crystal	space group	method	remark	result
Zr5CN4	Immm	PET-OMAD-S (machine-learned potential)	-	cell volume V 239.5 Å³; number of formula units Z 2
SnIn2Se3	P2_1/m	r2SCAN+rVV10	-	conventional cell volume 313.7 Å³; number of atoms in the cell 12
TaPCl	Cm	r2SCAN+D3(BJ)	-	unit cell volume 340.0 Å³; number of atoms in the cell 18
NiFeP	P-62m	SevenNet-0 (machine-learned potential)	-	unit-cell volume (Z = 3) 98.25 Å³; volume per atom 10.92 Å³
Co4P6N12S	I-43m	r2SCAN	not the ground state	volume of the conventional unit cell 543.4 Å³; number of atoms in the cell 46
MgRhAl4	Pmma	r2SCAN	-	conventional cell volume (12 atoms) 205.4 Å³; volume per atom 17.12 Å³
NdCaRbCl6	P-31c	r2SCAN+rVV10	-	unit-cell volume 599.0 Å³; number of atoms in the cell 18; volume per atom 33.28 Å³
SnGaNb6	Pm-3	r2SCAN+rVV10	-	volume of the unit cell (8 atoms) 142.4 Å³; volume per atom 17.80 Å³
In3PBi2	P3m1	PET-OMat-S (machine-learned potential)	-	volume of the conventional unit cell (6 atoms) 212.6 Å³
Al2Zn2MgCa	P-3m1	r2SCAN	-	cell volume V 118.9 Å³; number of formula units Z 1
BaMn2O6As	I4mm	r2SCAN	-	volume of the conventional unit cell (20 atoms) 239.4 Å³; volume per atom 11.97 Å³
VCaNaO4	Cmcm	PBE+U	-	cell volume (28 atoms) 404.6 Å³; volume per atom 14.45 Å³